Computed values

We ran PET-OMat-S (machine-learned potential) on cubic SrAg5 (space group F-43m) and found that its volume of the unit cell (Z = 4) is 515.2 Å³. When cubic NiIrBe2 (space group Fm-3m) is calculated with r2SCAN, the unit-cell volume (Z = 4) is 156.3 Å³. When orthorhombic ZrMnGe (space group Pnma) is calculated with r2SCAN, the unit cell volume (Z = 4) is 204.7 Å³. We ran PBEsol on rhombohedral MnFe2Al4 (space group R-3m) and found that its volume of the conventional unit cell (hexagonal axes) is 276.7 Å³ and its number of formula units Z is 3. We ran MACE-MPA-0 (machine-learned potential) on rhombohedral Pt3Pb2TeS (space group R3m) and found that its conventional cell volume (hexagonal axes, 21 atoms) is 495.4 Å³. We ran MACE-MPA-0 (machine-learned potential) on orthorhombic TiRh5 (space group Cmmm) and found that its volume of the conventional unit cell (Z = 2) is 170.9 Å³. We ran HSE06+D3 on rhombohedral CaMgPCl (space group R-3m) and found that its unit cell volume (hexagonal axes, 24 atoms) is 571.9 Å³. We ran r2SCAN on hexagonal U2IrZn3 (space group P6_3/mmc) and found that its cell volume is 213.7 Å³, its number of formula units Z is 2 and its volume per atom is 17.81 Å³. When orthorhombic LaAl2GaN4 (space group Pmm2) is calculated with PET-MAD-S 1.6 (machine-learned potential), the unit cell volume is 102.4 Å³ and the number of formula units Z is 1. When hexagonal LiC (space group P6_3/mmc) is calculated with PBEsol (remark: doubtful), the unit cell volume (Z = 2) is 43.85 Å³ and the volume per atom is 10.96 Å³. We ran r2SCAN on Mg2Hg4Se5S (space group P1) and found that its cell volume V (Z = 1) is 333.3 Å³. We ran LDA on monoclinic RuO4 (space group C2/c) and found that its unit-cell volume is 254.8 Å³ and its number of formula units Z is 4. We ran PET-OMat-S (machine-learned potential) on orthorhombic In2AlAs2Sb (space group Imm2) and found that its unit cell volume (Z = 2) is 356.3 Å³. We ran LDA on tetragonal LaCu2SnGe (space group I4mm) and found that its unit cell volume is 188.9 Å³, its number of formula units Z is 2 and its volume per atom is 18.89 Å³. We ran LDA on tetragonal Ga2AlAs3 (space group I-4m2) and found that its volume of the unit cell is 265.9 Å³ and its number of atoms in the cell is 12. We ran HSE06 on pyrochlore Lu2Ti2O7 (space group Fd-3m) and found that its unit cell volume is 998.8 Å³ and its number of formula units Z is 8.